1. Al<sub>16</sub>Rh<sub>7</sub>Ti<sub>6</sub> [Fm-3m]: r²SCAN volume of the conventional unit cell 1747 Å³, number of atoms in the cell 116, volume per atom 15.06 Å³